Calculated properties

Crystal, Space group, Functional, Result
Ti₂PtAg, "P4/mmm, #123", MACE-MPA-0 (machine-learned potential), cell volume V (4 atoms) 65.23 Å³
MgPt₃O₆, "Cmmm, #65", r2SCAN, cell volume (Z = 2) 224.0 Å³
NaBiTe₂, "R3̄m, #166", r2SCAN, unit cell volume (hexagonal axes) 395.5 Å³; number of formula units Z 3
InGaPAs, P3m1, SevenNet-l3i5 (machine-learned potential), unit cell volume 101.0 Å³; number of formula units Z 1
Pb₃Al₂O₅Cl₂, "I2₁3, #199", r2SCAN+rVV10, cell volume V (Z = 4) 842.4 Å³
RbMo₂O₄, "P1̄, #2", r2SCAN, volume of the conventional unit cell (Z = 2) 199.6 Å³; volume per atom 14.26 Å³
PdS, "P4₂/mmc, #131", LDA, unit-cell volume (4 atoms) 71.63 Å³
BaSrHfPbO₆, "Pmm2, #25", PBE, unit cell volume (10 atoms) 152.8 Å³; volume per atom 15.28 Å³
Y₂ScRh₅B₂, "P4/mbm, #127", r2SCAN, cell volume V (20 atoms) 297.0 Å³
GeSiO₄, "C222₁, #20", PBE, unit cell volume 367.2 Å³; number of formula units Z 4
SnGe, "P6₃mc, #186", PBEsol, unit cell volume 113.9 Å³; number of formula units Z 2; volume per atom 28.49 Å³
In₃Ga₂AsP₄, "R3m, #160", PBEsol, "conventional cell volume (hexagonal axes, 30 atoms) 713.4 Å³"
MgPbP₂, "I4̄2d, #122", r2SCAN, conventional cell volume 422.5 Å³; number of formula units Z 4
Hf3VN4, P-6m2, HSE12s, conventional cell volume 86.36 Å³; number of formula units Z 1
VRuRh₆Ir, "Cmmm, #65", r2SCAN, volume of the conventional unit cell 490.7 Å³; number of atoms in the cell 36
NaGdRhH6, F-43m, r2SCAN, conventional cell volume (Z = 4) 353.2 Å³; volume per atom 9.810 Å³
RbYCdN₂, "Ima2, #46", PBEsol, cell volume V 951.8 Å³; number of atoms in the cell 40; volume per atom 23.79 Å³
BaSrSnTe₃, "C2, #5", PET-MAD-S 1.6 (machine-learned potential), conventional cell volume 919.5 Å³; number of atoms in the cell 24
CdI2-type ZrSe₂, -, MS2, unit-cell volume (3 atoms) 80.16 Å³
Ba3Y4O9, R3, SevenNet-l3i5 (machine-learned potential), "volume of the unit cell (hexagonal axes, Z = 3) 844.4 Å³"
PtGaAlO₅, "P1̄, #2", r2SCAN, volume of the conventional unit cell 774.4 Å³; number of formula units Z 10; volume per atom 9.680 Å³
Mn₂IrRh₂PtAl₂, "I4̄, #82", SevenNet-l3i5 (machine-learned potential), volume of the conventional unit cell 453.2 Å³; number of formula units Z 4
LiLuO₂, "R3̄m, #166", r2SCAN, unit cell volume (hexagonal axes) 138.0 Å³; number of formula units Z 3; volume per atom 11.50 Å³
Nb₃V₃Mo₆Si₄, "P1, #1", r2SCAN+D3(BJ), unit cell volume (16 atoms) 229.9 Å³